With r2SCAN+U, we obtain for zirconium titanium oxide (ZrTi₂O₅) in Cmcm, #63 an atomic volume of 12.8 Å^3/atom.
With r²SCAN, we obtain for cesium molybdenum fluoride (Cs₂MoF₅) in P4/mmm, #123 (biaxially strained by -1.5% in the (001) plane) (remark: not the ground state) a minimum optical phonon frequency ω_min at the Γ point (imaginary modes negative) of 50.60 cm⁻¹.